First-principles data

Calculations on tetragonal SmPd2Ga2 (space group #139) with DFT-r2SCAN yield a number of electrons in occupied 4p states per Ga atom of 2.3 and a band center ε_4p − EF of occupied Ga states of -2.85 eV. Calculations on NpAl3 (space group Pm-3m) with DFT-r2SCAN yield a number of electrons in occupied 6d states per Np atom of 3.4, a band center ε_6d − EF of occupied Np states of -2.60 eV, a number of electrons in occupied 5f states per Np atom of 4.0, a band center ε_5f − EF of occupied Np states of -1.08 eV, a number of electrons in occupied 3p states per Al atom of 1.8 and a band center ε_3p − EF of occupied Al states of -2.84 eV. With r2SCAN+rVV10, we obtain for triclinic silver(II) fluorosulfate (AgS2O6F2) (space group #2) a number of electrons in occupied 4d states per Ag atom of 9.4, an Ag 4d-band center vs. VBM (occupied states) of -2.37 eV, a number of electrons in occupied 3p states per S atom of 1.3, a S 3p-band center vs. VBM (occupied states) of -6.65 eV, a number of electrons in occupied 2p states per O atom of 4.8 and an O 2p-band center vs. VBM (occupied states) of -3.38 eV. Calculations on tetragonal NdFe2Ge2 (space group #139) with DFT-r2SCAN yield a number of electrons in occupied 4p states per Ge atom of 3.1 and a band center ε_4p − EF of occupied Ge states of -3.10 eV.